Computed values

Within r2SCAN+rVV10, C10H12O14Y2 in P-1, triclinic is found to have a rigidity modulus of 13.6 GPa, a modulus of elasticity in tension of 34.6 GPa, a negative ratio of transverse to axial strain of 0.27, a density ρ of 2.45 g/cc, a bulk modulus of 20.2 GPa and a Ranganathan–Ostoja-Starzewski anisotropy index of 4.8.
ScZr2Sb2 in P4/mbm, tetragonal was studied in DFT-r2SCAN, where its rigidity modulus equals 60.3 GPa, its modulus of elasticity in tension equals 151 GPa, its negative ratio of transverse to axial strain equals 0.25, its density ρ equals 6.80 g/cc, its bulk modulus equals 100 GPa and its Ranganathan–Ostoja-Starzewski anisotropy index equals 0.31.
Ca2OsH6 in Fm-3m, cubic was studied in DFT-r2SCAN, where its rigidity modulus equals 45.0 GPa, its modulus of elasticity in tension equals 109 GPa, its negative ratio of transverse to axial strain equals 0.21, its density ρ equals 4.89 g/cc, its bulk modulus equals 63.3 GPa and its Ranganathan–Ostoja-Starzewski anisotropy index equals 0.06.
Within DFT-r2SCAN, Sr3Al4Si2 in C2/m, monoclinic is found to have a rigidity modulus of 40.6 GPa, a modulus of elasticity in tension of 96.2 GPa, a negative ratio of transverse to axial strain of 0.19, a density ρ of 3.02 g/cc, a bulk modulus of 48.3 GPa and a Ranganathan–Ostoja-Starzewski anisotropy index of 0.35.
Sr2AuZn4Ge3 in P-4m2, tetragonal was studied in DFT-r2SCAN, where its rigidity modulus equals 31.1 GPa, its modulus of elasticity in tension equals 80.9 GPa, its negative ratio of transverse to axial strain equals 0.30, its density ρ equals 7.00 g/cc, its bulk modulus equals 67.6 GPa and its Ranganathan–Ostoja-Starzewski anisotropy index equals 0.11.
Within DFT-r2SCAN, Mo3Mn in Pm-3n, cubic is found to have a rigidity modulus of 110 GPa, a modulus of elasticity in tension of 284 GPa, a negative ratio of transverse to axial strain of 0.29, a density ρ of 9.49 g/cc, a bulk modulus of 224 GPa and a Ranganathan–Ostoja-Starzewski anisotropy index of 0.73.
Within DFT-r2SCAN, Tc3Co in P6_3/mmc, hexagonal is found to have a rigidity modulus of 158 GPa and a modulus of elasticity in tension of 403 GPa.
Hf3Ti3CoTe2 in P-62m, hexagonal was studied in DFT-r2SCAN, where its rigidity modulus equals 70.3 GPa, its modulus of elasticity in tension equals 179 GPa, its negative ratio of transverse to axial strain equals 0.27, its density ρ equals 9.78 g/cc, its bulk modulus equals 130 GPa and its Ranganathan–Ostoja-Starzewski anisotropy index equals 0.23.
CaCuZnAl in R3m, rhombohedral was studied in DFT-r2SCAN, where its rigidity modulus equals 36.1 GPa, its modulus of elasticity in tension equals 89.8 GPa, its negative ratio of transverse to axial strain equals 0.24, its density ρ equals 4.06 g/cc, its bulk modulus equals 54.1 GPa and its Ranganathan–Ostoja-Starzewski anisotropy index equals 1.6.
Ba5HfN4F2 in Amm2, orthorhombic was studied in DFT-r2SCAN, where its rigidity modulus equals 21.0 GPa, its modulus of elasticity in tension equals 56.3 GPa, its negative ratio of transverse to axial strain equals 0.34, its density ρ equals 6.04 g/cc, its bulk modulus equals 59.0 GPa and its Ranganathan–Ostoja-Starzewski anisotropy index equals 0.46.
Sr3Ga2Sb4 in C2/c, monoclinic was studied in r2SCAN+rVV10, where its rigidity modulus equals 21.8 GPa, its modulus of elasticity in tension equals 55.2 GPa, its negative ratio of transverse to axial strain equals 0.26, its density ρ equals 5.08 g/cc, its bulk modulus equals 38.2 GPa and its Ranganathan–Ostoja-Starzewski anisotropy index equals 0.40.
Mn3IrB in Pm-3m, cubic was studied in DFT-r2SCAN, where its rigidity modulus equals 65 GPa and its modulus of elasticity in tension equals 166 GPa.